Within PW91, In₂Bi (P6₃/mmc) is found to have a unit cell volume of 182.7 Å³ and a number of formula units Z of 2.
Within PBEsol, AsSe2 (P-3m1) is found to have a unit cell volume (3 atoms) of 63.43 Å³.
In₂S₃ (Cm) was studied in r²SCAN+D3(BJ)-ATM, where its unit cell volume equals 229.8 Å³ and its number of formula units Z equals 2.
Within PET-OMAD-S (machine-learned potential), Ti3Au (Cmcm) is found to have a cell volume V of 262.5 Å³, a number of atoms in the cell of 16 and a volume per atom of 16.41 Å³.
Within r2SCAN, Rh₂CuAl (Fm-3m) is found to have a unit-cell volume (16 atoms) of 207.3 Å³ and a volume per atom of 12.96 Å³.
BaSrAg₂S₂Se (Cm) was studied in PET-OMat-S (machine-learned potential), where its cell volume (Z = 2) equals 386.5 Å³.
CrOCl (Pmmn) was studied in r²SCAN+rVV10, where its conventional cell volume equals 94.38 Å³ and its number of atoms in the cell equals 6.
FrInSe₂ (R-3m) was studied in PBEsol, where its unit cell volume (hexagonal axes) equals 365.8 Å³, its number of formula units Z equals 3 and its volume per atom equals 30.48 Å³.
Within LDA, BaIn₂Te₄ (I422) is found to have a cell volume (14 atoms) of 486.2 Å³ and a volume per atom of 34.73 Å³.
LaAuCu₂ (Cmcm) was studied in PBEsol, where its conventional cell volume (Z = 4) equals 300.1 Å³ and its volume per atom equals 18.76 Å³.
KCuHfTe₃ (P2₁/m) was studied in r²SCAN+rVV10, where its unit-cell volume (12 atoms) equals 351.7 Å³ and its volume per atom equals 29.31 Å³.
Within PBE0, SrMoO₄ (P2₁/m) is found to have a cell volume V (12 atoms) of 187.3 Å³.
MgZnTe₂ (Pna2₁) was studied in HSE06, where its conventional cell volume equals 502.1 Å³ and its number of formula units Z equals 4.
double perovskite Ba₂MgMoO₆ was studied in PET-MAD-S 1.6 (machine-learned potential), where its conventional cell volume equals 530.3 Å³ and its number of formula units Z equals 4.
La8Ga2Bi (C2/m) was studied in r2SCAN, where its cell volume V equals 694.8 Å³ and its number of formula units Z equals 2.
Within PBEsol, perovskite BaSnO₃ is found to have a cell volume V (5 atoms) of 70.38 Å³.
Within PBE, GeSe (F-43m) is found to have a volume of the conventional unit cell of 256.7 Å³ and a number of atoms in the cell of 8.
Li3BiTe3 (R3c) was studied in LAK, where its unit cell volume (hexagonal axes, 42 atoms) equals 1299 Å³.
Within r²SCAN+rVV10, KB₆ (Pm-3m) is found to have a volume of the conventional unit cell of 74.34 Å³, a number of formula units Z of 1 and a volume per atom of 10.62 Å³.
SrCa₃Au₄As₄ (C2/m) was studied in PBEsol, where its cell volume V (24 atoms) equals 536.3 Å³.
Within HSE06, Cd8S2Te5Se (P1) is found to have a unit cell volume (16 atoms) of 508.9 Å³.
Ni5Pt2 (C2/c) was studied in r2SCAN, where its volume of the conventional unit cell equals 339.6 Å³ and its number of formula units Z equals 4.
Within r2SCAN, RbK₂PrV₂O₈ (C2/m) is found to have a unit cell volume (Z = 2) of 493.6 Å³ and a volume per atom of 17.63 Å³.
Within r2SCAN, Al₄InN₅ (R-3m) is found to have a volume of the unit cell (hexagonal axes) of 272.8 Å³, a number of formula units Z of 3 and a volume per atom of 9.094 Å³.
FeCo₄Si₃ (Cmmm) was studied in PBEsol, where its cell volume (Z = 2) equals 165.2 Å³ and its volume per atom equals 10.32 Å³.
Within MACE-MPA-0 (machine-learned potential), MgB₂S₄ (I4/m) is found to have a cell volume V (Z = 2) of 246.7 Å³.
Within PBEsol, La₃BiS₂ (P-3m1) is found to have a unit cell volume (Z = 1) of 166.5 Å³.
Fe2PtPd (Pmmm) was studied in PBE, where its volume of the conventional unit cell (Z = 1) equals 55.70 Å³.
Pb₂V₂O₇ (Fd-3m) was studied in PET-MAD-S 1.6 (machine-learned potential), where its volume of the conventional unit cell (88 atoms) equals 1075 Å³.
LaRh₃P (I4mm) was studied in r2SCAN, where its volume of the unit cell equals 173.1 Å³ and its number of formula units Z equals 2.
Within PBE, 1T-TiSe₂ is found to have a unit cell volume (3 atoms) of 73.05 Å³.
Sb₂Al₃PAs₄ (Imm2) was studied in r2SCAN, where its cell volume equals 525.3 Å³, its number of formula units Z equals 2 and its volume per atom equals 26.27 Å³.